Simulation summary

hexagonal CaInGa [P63mc] was studied in r2SCAN meta-GGA, where its ρ equals 5.19 g/cm³, its E_hull (compound itself excluded from the hull) equals 18 meV/atom, its cohesive energy equals 3.02 eV atom⁻¹ and its D(EF) equals 0.10 per eV per atom. Measurements on CdAs2 (I4122) find an electron mass of 0.2 m_e. tetragonal cadmium diarsenide [I4122] was studied in DFT (PBEsol) (remark: doubtful: the gap is so narrow that the bands may be inverted), where its CBM effective mass equals 0.20 m₀.